First-principles data

Q: What does LDA give for Ni3Ti-type ZrPd3?
A: The cell volume V is 244.0 Å³ and the number of formula units Z is 4.

Task: estimate the HSEsol result for LaSb3Te7Se2 (space group C2221, No. 20).
Answer: volume of the unit cell (52 atoms) 1763 Å³

Task: estimate the r2SCAN result for Li8Cu (space group I4/mmm, No. 139).
Answer: volume of the unit cell (18 atoms) 319.0 Å³

Q: What does r2SCAN give for α-quartz-type gallium arsenate?
A: The volume of the unit cell is 247.5 Å³ and the number of formula units Z is 3.

Task: estimate the r²SCAN+rVV10 result for InZr3F13 (space group R-3m, No. 166).
Answer: conventional cell volume (hexagonal axes) 1656 Å³, number of atoms in the cell 102 and volume per atom 16.24 Å³

Q: What does HSE06 give for K4CaZnO4 (space group I222)?
A: The volume of the unit cell is 368.2 Å³ and the number of formula units Z is 2.

Q: What does SevenNet-0 (machine-learned potential) give for BaIn2 (space group Fd-3m, No. 227)?
A: The unit-cell volume (Z = 8) is 797.2 Å³ and the volume per atom is 33.21 Å³.

Q: What does PBEsol give for SbVO4 (space group I41/a)?
A: The volume of the conventional unit cell (Z = 4) is 285.4 Å³ and the volume per atom is 11.89 Å³.

Task: estimate the r2SCAN result for Ti3Co2 (space group P4/mmm, No. 123).
Answer: unit cell volume (10 atoms) 140.6 Å³ and volume per atom 14.06 Å³

Q: What does MACE-MPA-0 (machine-learned potential) give for HfZrTi2O8 (space group I-4, No. 82)?
A: The unit-cell volume is 265.1 Å³, the number of formula units Z is 2 and the volume per atom is 11.05 Å³.

Task: estimate the PET-OMAD-S (machine-learned potential) result for Y3Ru2Au (space group P4/mmm, No. 123).
Answer: volume of the unit cell 120.3 Å³ and number of atoms in the cell 6

Task: estimate the r²SCAN+U result for Co3Nb(PO4)4 (space group Pm, No. 6).
Answer: cell volume 285.4 Å³ and number of atoms in the cell 24

Q: What does PBE give for rock-salt scandium phosphide (space group Fm-3m, No. 225)?
A: The cell volume is 150.2 Å³, the number of atoms in the cell is 8 and the volume per atom is 18.78 Å³.

Q: What does LDA give for PdSiS3 (space group C2/m, No. 12)?
A: The cell volume V (Z = 4) is 386.7 Å³.

Task: estimate the r²SCAN+U+rVV10 result for Fe2GaCl8 (space group Cm, No. 8).
Answer: unit cell volume (22 atoms) 558.1 Å³ and volume per atom 25.37 Å³

Q: What does rVV10 give for WSnTe4 (space group P3m1, No. 156)?
A: The volume of the conventional unit cell is 181.5 Å³, the number of atoms in the cell is 6 and the volume per atom is 30.25 Å³.

Q: What does r²SCAN+rVV10 give for B2SeS2 (space group C2)?
A: The cell volume V is 2564 Å³ and the number of atoms in the cell is 150.

Task: estimate the MACE-MPA-0 (machine-learned potential) result for FeNi5 (space group P-62m, No. 189).
Answer: conventional cell volume (6 atoms) 66.29 Å³

Q: What does PBEsol give for BeZnHg4TeSe5 (space group Cm, No. 8)?
A: The conventional cell volume is 627.4 Å³ and the number of atoms in the cell is 24.

Q: What does rev-vdW-DF2 give for AgCuCl4 (space group P21/c, No. 14)?
A: The unit-cell volume (12 atoms) is 259.1 Å³.

Q: What does PBEsol give for Cu4MnTe4 (space group I-42m, No. 121)?
A: The volume of the unit cell (Z = 2) is 402.3 Å³.

Q: What does PET-OMat-S (machine-learned potential) give for Cu2ZnPbTe4 (space group I-42m, No. 121)?
A: The conventional cell volume is 483.1 Å³, the number of formula units Z is 2 and the volume per atom is 30.20 Å³.

Q: What does r2SCAN give for BaPa2O6 (space group P-3m1, No. 164)?
A: The volume of the conventional unit cell (9 atoms) is 133.6 Å³.

Task: estimate the r²SCAN+rVV10 result for SrPbTi2O6 (space group P4/mmm, No. 123).
Answer: volume of the unit cell 119.8 Å³, number of formula units Z 1 and volume per atom 11.98 Å³

Task: estimate the optPBE-vdW result for RhGa (space group P213, No. 198).
Answer: unit cell volume (8 atoms) 116.5 Å³

Task: estimate the PBEsol result for FeCoPtNi (space group Pmmm, No. 47).
Answer: cell volume 47.64 Å³ and number of atoms in the cell 4

Task: estimate the rigid-ion Morse (force field) result for Zn2SiO4 (space group I4/mmm).
Answer: conventional cell volume 133.1 Å³ and number of formula units Z 2

Task: estimate the MACE-MPA-0 (machine-learned potential) result for In3P2As (space group I-4m2, No. 119).
Answer: unit-cell volume 331.3 Å³ and number of atoms in the cell 12

Task: estimate the MS-PBEl result for Lu3InS (space group Pm-3m, No. 221).
Answer: volume of the conventional unit cell 122.8 Å³ and number of formula units Z 1

Q: What does SG4 give for Ce2Co3IrB4C2 (space group C222, No. 21)?
A: The cell volume is 266.3 Å³, the number of formula units Z is 2 and the volume per atom is 11.10 Å³.

Task: estimate the r2SCAN result for HfTa3Pt8 (space group Immm, No. 71).
Answer: volume of the unit cell (24 atoms) 393.5 Å³ and volume per atom 16.40 Å³

Q: What does r2SCAN give for FePd7 (space group I4/mmm, No. 139)?
A: The unit cell volume (16 atoms) is 235.0 Å³.